DFT results

formula & space group & system & theory & result \\
\hline
rhombohedral InRh3Se2Sn & No. 166 & - & r²SCAN & incompressibility 110 GPa \\
orthorhombic C3Nb2Ti & No. 71 & - & PET-MAD-S 1.6 (machine-learned potential) & incompressibility 250 GPa \\
Sc5HfSb6 & C2/m & - & r2SCAN+rVV10 & E_form -1.0 eV atom⁻¹ \\
ZnMn2O4 & Cm & - & r2SCAN+U & m*h,b 1.4 m0; hole effective mass at 18° from the normal to the ab plane 2.0 m0 \\
monoclinic MgSe3Zn2 & No. 9 & Al_{Mg} & HSE06 & charge-state transition level (0/1+) referenced to the VBM 2.75 eV; charge-state transition level (0/1+) under the CBM 0.03 eV \\
trigonal HfIn7Mg4 & No. 164 & - & r²SCAN & ε2 at 3 eV excluding the intraband (Drude) term 8.3; ε2 at 5 eV excluding the intraband (Drude) term 1.9 \\
rhombohedral HfNi2O6Sn & No. 146 & - & r2SCAN+U & average Bader volume of Ni 9.0 Å³; average Bader volume of Hf 10.0 Å³; average Bader volume of Sn 9.9 Å³; average Bader volume of O 12.2 Å³ \\
tetragonal GaInNi2 & No. 123 & - & r²SCAN & E_form -0.2 eV atom⁻¹ \\